DFT results

Formula; Symmetry; Case; Functional; Result; measured
Rb₃Pb₃BiO₆; #146; -; HSE06 with spin-orbit coupling; "Rashba parameter at the valence band maximum (HSE06) 0.16 eV Å; overall single-axis fraction of the CBM spin texture (HSE06) 50 %; E_g^dir − E_g (HSE06+SOC) 0.00 eV; overall weight of one spin axis in the VB-edge spin texture with the HSE06 hybrid functional 43 %; HSE06 VBM valley splitting 0.000 meV"; -
BaGa₂SiSe₆; #1; -; r²SCAN+rVV10; "density 4.94 g/cc; energy relative to the most stable decomposition products -11 meV per atom; cohesive energy of the solid 3.99 eV atom⁻¹"; BaGa2SiSe6 (trigonal, R3): density 4.984 g/cm³ (calculated from X-ray cell)
Li₅CuSi₂; #115; -; r²SCAN with the coupling to phonons; r2SCAN Sommerfeld coefficient 6.99 mJ/(mol K²); -
LuHfN₂; #141; -; r²SCAN, for the best-conducting or the mean polarisation; first plasmon energy E_p (best-conducting or mean polarisation) 2.51 eV; -
rock-salt barium monoselenide; -; +2% biaxial strain in the (001) plane, other dimensions held; PBEsol; "mean distance to the closest neighbouring atom 3.279 angstrom; shortest Se–X distance (X in the first shell) 3.279 angstrom; longest Se–X distance (X = first-shell neighbor) 3.345 angstrom"; -
KCr3O8; C2/m; -; r²SCAN+U; density 3.02 g/cc; -
Cu₂SnS₂; #164; -; r2SCAN; computed band gap 0.2 eV; -
Cs2InAsI6; Fm-3m; -; r²SCAN+rVV10; total magnetic moment per atom 0.0 μB per atom; -
Os2ZrSi; Fm-3m; -; PBE; ΔH_f -0.4 eV atom⁻¹; -
SiGe; P-3m1; +3.6% uniaxial strain along [0001]; Tersoff (force field); "strain energy per atom 13.19 meV per atom; uniaxial stress (+ tensile, − compressive) 5.474 GPa"; -
Np₂In₅Sn; #55; -; r2SCAN; cell volume per atom 25 A^3/atom; -
rubidium tetrahydridoborate; #137; gap: G0W0; the Bethe-Salpeter equation (on r²SCAN's bands); "S_1 exciton binding energy (BSE) 1.488 eV; energy of the first bright exciton relative to the lowest singlet exciton 46 meV; splitting between the lowest singlet and the first non-dark singlet 46 meV; total oscillator strength of the first bright excitonic transition 2.38 per nm³; oscillator strength of the first bright exciton along its strongest polarization direction 3.6 per nm³; E(S_1) − E(T_1) 477.8 meV"; -
Ga₂AlNAs₂; #119; -1% biaxial strain in the (001) plane; PBEsol; cell volume per atom 18 A^3/atom; -
Li₅GaPb; #160; -; r2SCAN; "density 4.27 g/cc; energy relative to the most stable decomposition products 38 meV per atom; cohesive energy of the solid 2.27 eV atom⁻¹; density of states at the Fermi energy 0.23 per eV per atom"; -
rutile germanium(IV) oxide; #136; -; PBEsol; compression modulus 229 GPa; bulk modulus 250 GPa (rutile type)
NaLiTl; #164; -; r2SCAN; "density 5.46 g/cc; energy relative to the most stable decomposition products 59 meV per atom"; -